Calculated properties

Ta2Fe5GaB2 in P4/mbm
functional: r²SCAN
ρλ product along the least favorable axis: 44.2 ×10⁻¹⁶ Ω m²
transport spin polarization: 24 %

HgInAsSe in R3m, #160, $\mathrm{Va_{Se}}$
functional: HSE
remark: further charges may be stable
(2+/+) level relative to the valence band maximum: 0.19 eV
(2+/+) level's depth below the conduction band minimum: 0.01 eV
(+/0) level relative to the valence band maximum: 0.20 eV
(+/0) level's depth below the conduction band minimum: 0.00 eV

ScPb$_{2}$BiO$_{6}$ in P2$_{1}$/c, #14
functional: GGA-PBEsol
remark: doubtful
average electron effective mass: 0.54 m0

NaAg$_{2}$InCl$_{6}$ in R3, #146, biaxially strained by -1.5% in the (0001) plane
functional: WC
E$_{strained}$ − E$_{unstrained}$: 1.602 meV per atom
mean in-plane stress (negative in compression): -0.700 GPa